Simulation summary

Crystal	Symmetry	Case	Method	Result
(NH4)2Cu3(PO3F)4	P21/c	-	r2SCAN+rVV10	elastic stiffness C46 -1.3 GPa
CaMg30VO32	P4/mmm	at 600 K	r2SCAN+U	frequency ω at which the normalized cumulative κ_L of 100 nm grains reaches 50% 150 cm^-1; frequency ω at which the normalized cumulative κ_L of 100 nm grains reaches 90% 338 cm^-1
Sc2V3O8	C2/m	-	r2SCAN, with HSE06's ε∞	static relative permittivity 17.5
La4FeGa3O12	P-1	-	r2SCAN+U	energy above the ground-state hull 8 meV atom⁻¹; volumetric mass density 7.06 g/cm^3